The (010) surface of K2BaCd2Te4 (C2/m) (9.2 Å film) was studied in PBEsol+D3(BJ), where its surface ionization energy equals 3.6 eV. the CuNa3O12Ta4 (100) surface (P42/nmc) was studied in r²SCAN, where its surface ionization energy equals 3.8 eV. the BiCuO8W2 (001) surface (P-1) (half a plane of Bi termination above O, from the bulk band edges) was studied in r²SCAN, where its surface ionization energy equals 4.6 eV. Within r²SCAN, the Ba2O5Sc2 (110) surface (Pbam) (O termination above BaSc, from the bulk band edges) is found to have a surface ionization energy of 4.4 eV. Within HISS, the CdK2S4Sn (100) surface (I-4) (d_slab = 14.5 Å) is found to have a surface ionization energy of 6.8 eV. Within r²SCAN, the BiMg2O6V (100) surface (Pnma) (O termination above O and V, from the bulk band edges) is found to have a surface ionization energy of 8.5 eV. Within r²SCAN, the NbP2S8 (001) surface (P-4n2) (2 S termination above P, from the bulk band edges) is found to have a surface ionization energy of 5.7 eV. Within r²SCAN, the (10-10) surface of Rb2HfF6 (P-3m1) (ending in Rb over F, from the bulk band edges) is found to have a surface ionization energy of 7.9 eV. the BaC2 (31-1) surface (C2/c) (BaC2 termination above BaC2, from the bulk band edges) was studied in HSE, where its surface ionization energy equals 5.3 eV. Within BLYP+D3, the (100) surface of Al5P4Sb (I-4) (17.7 Å film) is found to have a surface ionization energy of 4.5 eV. The (010) surface of Cd2ZnSe3 (Imm2) (ending in CdSe over ZnSe, from the bulk band edges) was studied in r2SCAN+rVV10, where its surface ionization energy equals 6.0 eV. Within r2SCAN+D3(BJ), a freestanding sheet of SSeTe2Zr2 (Pm) (thickness 1 layer) is found to have a surface ionization energy of 5.0 eV. the stannite Cu2FeS4Sn (101) surface (half a plane of Sn termination above S, from the bulk band edges) was studied in HSE, where its surface ionization energy equals 5.9 eV. Within r2SCAN+rVV10, the Cd7HgTe8 (110) surface (F-43m) (HgCd3Te4 termination above Cd4Te4, from the bulk band edges) is found to have a surface ionization energy of 5.5 eV. the AgInSeTe (11-1) surface (Cc) (Te termination above In, Te and In, from the bulk band edges) was studied in HSE, where its surface ionization energy equals 5.6 eV. the BaO3Sn2 (010) surface (C2/c) (Ba termination above O, from the bulk band edges) was studied in r²SCAN, where its surface ionization energy equals 2.0 eV. Within HSE, the AlFeRhTi (111) surface (F-43m) (Fe termination above Al, from the bulk band edges) is found to have a surface ionization energy of 4.2 eV. Within r2SCAN+U, the NiO6P2 (001) surface (C2/c) (half a plane of O termination above half a plane of Ni, P, O, half a plane of O and O, from the bulk band edges) is found to have a surface ionization energy of 9.1 eV. the InMoO4 (001) surface (P21/c) (O termination above O and Mo, from the bulk band edges) was studied in HSE, where its surface ionization energy equals 6.5 eV. Within HSE, the As2Ge3Se6 (01-18) surface (R-3m) (Se termination above As, from the bulk band edges) is found to have a surface ionization energy of 4.6 eV. the B5LaO10Zn (001) surface (P21/c) (BO (out of BO2) termination above O (out of BO2) and B, from the bulk band edges) was studied in r²SCAN, where its surface ionization energy equals 7.5 eV. Within r2SCAN+rVV10, the Ca3Li4N6Si2 (010) surface (C2/m) is found to have a surface ionization energy of 3.0 eV. the Ba2CuLiP2 (11-20) surface (P-6m2) (d_slab = 8.6 Å) was studied in HLE16, where its surface ionization energy equals 3.4 eV. Within r2SCAN+rVV10, the BaSe4W (001) surface (Pnma) is found to have a surface ionization energy of 5.7 eV. A freestanding sheet of F2O2W (Cc) (layer count 2) was studied in rev-vdW-DF2, where its surface ionization energy equals 9.0 eV. Within HSE, the Al2Ca3P4 (110) surface (C2/c) (Ca termination above P, from the bulk band edges) is found to have a surface ionization energy of 3.8 eV. the Cl5KSn2 (001) surface (I4/mcm) (half a plane of K termination above 2 Cl, from the bulk band edges) was studied in HSE, where its surface ionization energy equals 5.7 eV. the GeO4Sn (010) surface (Cmmm) was studied in r²SCAN, where its surface ionization energy equals 7.6 eV. Within r²SCAN, the CaIn2P2 (0001) surface (P63/mmc) (In termination above P, from the bulk band edges) is found to have a surface ionization energy of 4.3 eV. The (0001) surface of TlDyTe2 (R-3m) (ending in half a plane of Tl over Te, from the bulk band edges) was studied in r2SCAN+rVV10 (remark: 4f levels left out), where its surface ionization energy equals 3.3 eV. Within r²SCAN, the (11-20) surface of Sn2Ge3C (P3m1) (7.9 Å film) is found to have a surface ionization energy of 4.5 eV. the Ca2MnO6Ta (010) surface (P21/m) (2 O termination above MnTa, from the bulk band edges) was studied in HSE, where its surface ionization energy equals 6.1 eV.